At the r²SCAN level, the (100) surface of spinel MgRh2O4 (space group Fd-3m) (ending in half a plane of Mg over 2 O, from the bulk band edges) shows a VBM depth below vacuum of 4.54 eV.
At the r²SCAN level, the (010) facet of orthorhombic SnSeTe (space group Pnma, #62) (6.0 Å thin film) shows a VBM depth below vacuum of 5.33 eV.
According to PBEsol, the (11-20) surface of Cs2Y2S3Te (space group P3m1) (4.1 Å film) has a VBM depth below vacuum of 4.76 eV.
According to HSE06, the (111) facet of triclinic Ba5Mo2N7 (space group P-1, #2) (outermost layer Ba, subsurface Ba, N, N, N, 2 Ba, BaN, N, N and Mo, from the bulk band edges) (remark: The ionisation energy lies outside the usual range, so it may be wrong) has a VBM depth below vacuum of 1.59 eV.
According to r2SCAN+rVV10, the (001) surface of MnTiS4 (space group P2/m) (ending in 2 S over MnTi, from the bulk band edges) has a VBM depth below vacuum of 5.91 eV.
At the PBEsol level, the (100) surface of Cd2HgS3 (space group Cmc21) (18.6 Å film) shows a VBM depth below vacuum of 5.77 eV.
According to HSE06, the (011) surface of LaYO3 (space group Ibca) (ending in LaO over O, from the bulk band edges) has a VBM depth below vacuum of 5.26 eV.
According to r2SCAN+rVV10, the (101) facet of tetragonal AgIn5Te8 (space group P-42m, #111) (outermost layer 2 Te, subsurface 2 In, from the bulk band edges) has a VBM depth below vacuum of 5.35 eV.
At the HSE06 level, the (010) facet of orthorhombic PtSnS (space group Pca21, #29) (outermost layer S, subsurface Pt, from the bulk band edges) shows a VBM depth below vacuum of 6.05 eV.
At the r²SCAN level, the (-113) facet of triclinic Ba2ZnB6O12 (space group P-1, #2) (outermost layer O, subsurface O and O, from the bulk band edges) shows a VBM depth below vacuum of 6.70 eV.
According to r2SCAN+rVV10, the (001) facet of monoclinic SiSeS (space group C2/m, #12) (outermost layer Se, subsurface S, from the bulk band edges) has a VBM depth below vacuum of 5.96 eV.
According to r²SCAN, the (001) surface of BaY2O4 (space group Pnma) has a VBM depth below vacuum of 4.89 eV.
At the HLE16 level, the (110) facet of tetragonal hafnium monosulfide (space group I41md, #109) (8.3 Å thin film) shows a VBM depth below vacuum of 3.46 eV.
At the r²SCAN level, the (10-1) surface of Ba2V3O9 (space group P21) (ending in O (out of BaO) over Ba (out of BaO) and O, from the bulk band edges) shows a VBM depth below vacuum of 4.78 eV.
According to r²SCAN, a sheet of AgF (+1% biaxial strain in its plane) has a VBM depth below vacuum of 5.62 eV.
At the r2SCAN+rVV10 level, the (100) surface of HgZnTe2 (space group Pmc21) (ending in HgTe over ZnTe, from the bulk band edges) shows a VBM depth below vacuum of 5.02 eV.
According to r2SCAN+rVV10, the (100) surface of LiGe2Br5 (space group C2/m) has a VBM depth below vacuum of 6.33 eV.
At the rVV10 level, an ultrathin sheet of monoclinic silicon monotelluride (space group C2, #5) (number of layers: 2) shows a VBM depth below vacuum of 4.30 eV.
At the r²SCAN level, the (001) facet of orthorhombic DyAgSe2 (space group P212121, #19) (outermost layer Se, subsurface DyAg, Se and Se, from the bulk band edges) (remark: 4f levels left out) shows a VBM depth below vacuum of 5.97 eV.
According to r²SCAN, the (110) surface of Rb4TeO5 (space group I4) has a VBM depth below vacuum of 2.85 eV.
According to r²SCAN, the (010) facet of orthorhombic PtP2O6 (space group Pmna, #53) (outermost layer a half layer of Pt, subsurface 2 O, from the bulk band edges) has a VBM depth below vacuum of 7.95 eV.
According to r²SCAN, the (11-20) facet of rhombohedral lithium hydrogen difluoride (space group R-3m, #166) (outermost layer LiHF2, subsurface LiHF2, from the bulk band edges) has a VBM depth below vacuum of 9.32 eV.
According to HSE06, the (101) surface of MgZnSe2 (space group I-42d) (ending in half a plane of Se over Zn, from the bulk band edges) has a VBM depth below vacuum of 7.34 eV.
At the HSE06 level, the (001) facet of tetragonal ordered Mg0.6Hg0.4Se (space group I-4m2, #119) (outermost layer a half layer of Hg, subsurface Se and Hg, from the bulk band edges) shows a VBM depth below vacuum of 5.84 eV.